Crystal & Symmetry & Functional & Result \\
\hline
VPdS$_{2}$ & R$\bar{3}$m & SOGGA & conventional cell volume (hexagonal axes) 178.8 Å³; number of atoms in the cell 12 \\
inverse trirutile Cr$_{2}$TeO$_{6}$ & - & r2SCAN+U & conventional cell volume (Z = 2) 187.7 Å³ \\